{"compound": "LiCa4B3N6", "space_group": "Im-3m", "method": "r2SCAN meta-GGA", "remark": "doubtful: two programs disagree under PBEsol", "lowest optical phonon frequency at Γ (imaginary shown as negative) [cm-1]": 140.7}
{"compound": "Ca2MgIn8", "space_group": "P4/mmm, tetragonal", "method": "r2SCAN meta-GGA", "interband ε_2 averaged over 800–2500 nm": 59}
{"compound": "CuMg2V2O8", "space_group": "P21/c, monoclinic", "method": "HSE06, on the structure from r2SCAN+U", "high-frequency relative permittivity": 3.87}
{"compound": "BaSrGa3", "space_group": "Cmcm, orthorhombic", "method": "r2SCAN meta-GGA", "Ba 5d partial density of states at the Fermi level per eV per Ba atom": 0.71, "Sr 4d partial density of states at the Fermi level per eV per Sr atom": 0.54, "Ga 4s partial density of states at the Fermi level per eV per Ga atom": 0.009, "Ga 4p partial density of states at the Fermi level per eV per Ga atom": 0.67}
{"compound": "ScVGe", "space_group": "I4/mmm, tetragonal", "method": "r2SCAN meta-GGA", "bulk modulus B [GPa]": 97}
{"compound": "Ba2Au4ZnGe3", "space_group": "P-4m2", "method": "r2SCAN meta-GGA", "density of states at the Fermi level [per eV per atom]": 0.39}
{"compound": "Fr2NiH4", "space_group": "P42/mnm", "method": "r2SCAN meta-GGA", "average Bader charge of Fr [e]": 0.80, "average Bader charge of Ni [e]": 0.20, "average Bader charge of H [e]": -0.45}
{"compound": "monoclinic HfO2", "system": "Ti atom occupying a Hf lattice site neighboring a Sr atom occupying a Hf lattice site (Ti_Hf–Sr_Hf)", "method": "HSE06 hybrid DFT", "remark": "the host may rearrange around Sr_Hf–Ti_Hf(+1); a lower state of Sr_Hf–Ti_Hf(+1) may be missing", "magnetic moment (q = +1) [μ_B]": 1}